IrPd2 (space group Pnma, no. 62) was studied in PBEsol, where its unit cell volume equals 172.1 Å³ and its number of formula units Z equals 4.

Within PET-OMat-S (machine-learned potential), In2AlSb3 (space group I-4m2, no. 119) is found to have a unit cell volume (Z = 2) of 411.4 Å³.

Within r2SCAN+D3(BJ), GaCl (space group C2/m) is found to have a unit-cell volume (Z = 4) of 215.9 Å³.

Within r2SCAN+SOC, Cs2TaBr6 (space group P-3m1, no. 164) is found to have a unit cell volume of 318.1 Å³ and a number of atoms in the cell of 9.

ScHO2 (space group Cmc2_1, no. 36) was studied in CHGNet 0.3.0+D3(BJ) (machine-learned potential), where its volume of the unit cell (Z = 4) equals 167.6 Å³.

Within PBEsol, La2ScAlO6 (space group P4/mmm) is found to have a conventional cell volume of 119.2 Å³ and a number of formula units Z of 1.

TaVS5 (space group I4mm, no. 107) was studied in PBE, where its cell volume equals 446.2 Å³, its number of atoms in the cell equals 14 and its volume per atom equals 31.87 Å³.

Within PBEsol, Fe2Ni9Ge (space group P4/mmm, no. 123) is found to have a unit cell volume (Z = 1) of 128.8 Å³.

Within B1WC, Al4Se3STe2 (space group Cm, no. 8) is found to have a volume of the unit cell of 539.3 Å³, a number of atoms in the cell of 20 and a volume per atom of 26.96 Å³.

Within PBEsol, LaYBi2 (space group P4/mmm) is found to have a cell volume of 131.6 Å³ and a number of atoms in the cell of 4.

Within r²SCAN, fcc Ca is found to have a unit cell volume of 172.5 Å³ and a number of atoms in the cell of 4.

Within r²SCAN, Ca4SiO6 (space group R-3c, no. 167) is found to have a cell volume V (hexagonal axes, Z = 6) of 783.4 Å³.

Within PBE, Hf4AuCu (space group C2/m) is found to have a volume of the conventional unit cell (12 atoms) of 236.9 Å³.

Within PET-OMAD-S (machine-learned potential), AgCu2AsSe4 (space group P-42m) is found to have a conventional cell volume (Z = 1) of 158.8 Å³ and a volume per atom of 19.85 Å³.

CO2 (space group P6_222, no. 180) was studied in SevenNet-l3i5+D3(BJ) (machine-learned potential), where its unit cell volume (9 atoms) equals 74.87 Å³ and its volume per atom equals 8.319 Å³.

Within r²SCAN, Na4Si5N8 (space group P2_12_12, no. 18) is found to have a volume of the unit cell (Z = 2) of 370.3 Å³.

Within LDA, Sc2NiIn (space group P4/mmm, no. 123) is found to have a volume of the conventional unit cell (Z = 1) of 70.60 Å³.

Within r²SCAN, Hf2TiMnAl3 (space group P6mm, no. 183) (remark: doubtful) is found to have a volume of the conventional unit cell (Z = 1) of 121.0 Å³.

Within r²SCAN, CoSn2 (space group I4/mcm, no. 140) is found to have a volume of the conventional unit cell (12 atoms) of 216.6 Å³.

Within SevenNet-l3i5 (machine-learned potential), SnS2 (space group Fd-3m, no. 227) is found to have a cell volume V of 1171 Å³ and a number of atoms in the cell of 48.

Within LDA, Y3CuS6 (space group P-1, no. 2) is found to have a volume of the unit cell of 204.8 Å³ and a number of atoms in the cell of 10.

(SCl2)(POCl3) (space group P2_1/m, no. 11) was studied in r2SCAN+D4, where its unit cell volume (Z = 2) equals 450.6 Å³ and its volume per atom equals 28.16 Å³.

L21 AuAgZn2 was studied in PBEsol, where its unit cell volume equals 243.3 Å³ and its number of atoms in the cell equals 16.

SiGe (space group P6_3/mmc, no. 194) was studied in MACE-MPA-0 (machine-learned potential), where its unit-cell volume equals 73.52 Å³ and its number of formula units Z equals 2.

Within r²SCAN, Mg25Al2O28 (space group R-3m) is found to have a cell volume V (hexagonal axes) of 1541 Å³, a number of atoms in the cell of 165 and a volume per atom of 9.340 Å³.

Cd2HgS2Te (space group Cm, no. 8) was studied in PBEsol (remark: doubtful: it relaxed to a cell whose proportions differ from the given one's by over 8%), where its unit-cell volume (Z = 2) equals 332.8 Å³ and its volume per atom equals 27.73 Å³.

Within MACE-MPA-0 (machine-learned potential), Zr3Pt3Ge2Si (space group P-62m) is found to have a cell volume V (Z = 1) of 154.4 Å³ and a volume per atom of 17.16 Å³.

Within PBEsol, ReB2-type RuB2 (space group P63/mmc) is found to have a unit cell volume (6 atoms) of 52.53 Å³ and a volume per atom of 8.755 Å³.

Hf2TaNbC4 (space group P4mm) was studied in PET-OMAD-S (machine-learned potential), where its volume of the unit cell (8 atoms) equals 92.46 Å³.

Within r²SCAN, Ti6N (space group P-31c, no. 163) is found to have a conventional cell volume of 215.0 Å³ and a number of formula units Z of 2.

ScNi4Li (space group F-43m, no. 216) was studied in r²SCAN, where its unit cell volume (Z = 4) equals 301.5 Å³.

Ni4GeTe7 (space group P3m1, no. 156) was studied in r²SCAN, where its unit-cell volume (Z = 1) equals 279.5 Å³.